| Compound | Symmetry | Method | Remark | Result |
|---|---|---|---|---|
| Sc2Ru3Co | #166 | r²SCAN | - | cell volume (hexagonal axes, 18 atoms) 279.8 Å³ |
| RuCoNi | #12 | r²SCAN | - | cell volume 141.6 Å³; number of formula units Z 4 |
| calcium chlorite | #12 | r²SCAN | - | cell volume 207.1 Å³; number of formula units Z 2 |
| VSi | #38 | MACE-MPA-0 (machine-learned potential) | doubtful: it relaxed to a cell whose proportions differ from the given one's by over 8% | cell volume 51.83 Å³; number of atoms in the cell 4; volume per atom 12.96 Å³ |
| MnPd | #123 | OFR2 | - | cell volume (2 atoms) 28.48 Å³; volume per atom 14.24 Å³ |
| Sc4RhGa3 | P4/mmm | GGA-PBEsol | - | cell volume 141.3 Å³; number of atoms in the cell 8; volume per atom 17.66 Å³ |
| Ni4N | Pm-3m | OFR2 | - | cell volume 49.98 Å³; number of atoms in the cell 5; volume per atom 9.996 Å³ |
| BaFeCoP2 | I-4m2 | r²SCAN | - | cell volume 176.2 Å³; number of formula units Z 2 |
| MgEuAg | #62 | PBE+U | - | cell volume 328.8 Å³; number of atoms in the cell 12 |
| In2Al5Sb4As3 | #160 | AM05 | - | cell volume (hexagonal axes, 42 atoms) 1183 Å³ |
| Au6PNbS8 | #115 | r²SCAN | - | cell volume 453.1 Å³; number of formula units Z 1 |
| K2Pd3Te4 | #70 | r²SCAN | - | cell volume (72 atoms) 2190 Å³; volume per atom 30.42 Å³ |
| hafnia | #125 | HSE | - | cell volume 131.3 Å³; number of atoms in the cell 12; volume per atom 10.94 Å³ |
| Y4P3Bi | #221 | HSE | - | cell volume (Z = 1) 198.8 Å³; volume per atom 24.86 Å³ |
| NaTa(BO3)2 | R-3c | r²SCAN | - | cell volume (hexagonal axes, Z = 6) 669.0 Å³ |
| AlNbO4 | F-43m | SOGGA | - | cell volume 566.6 Å³; number of formula units Z 4; volume per atom 23.61 Å³ |
| CuOI | #33 | HSE06+D3(BJ) | - | cell volume (Z = 16) 1155 Å³ |
| LiNbO3-type zinc metagermanate | - | rigid-ion Morse (force field) | - | cell volume (hexagonal axes) 283.4 Å³; number of formula units Z 6; volume per atom 9.447 Å³ |
| In4Sb3Se | #25 | r²SCAN+SOC | - | cell volume 222.0 Å³; number of formula units Z 1 |
| TiGeO4 | P21212 | GGA-PBEsol | - | cell volume 116.2 Å³; number of atoms in the cell 12 |
| Rb2ZrBr6 | #225 | PET-OMat-S (machine-learned potential) | - | cell volume (36 atoms) 1335 Å³ |
| delta-AuSn | #194 | PET-OMAD-S (machine-learned potential) | - | cell volume 89.96 Å³; number of formula units Z 2 |
| Ti7SiN8 | #225 | r²SCAN | - | cell volume (Z = 4) 593.3 Å³ |
| DyPtGa | #62 | r²SCAN | - | cell volume 231.2 Å³; number of atoms in the cell 12 |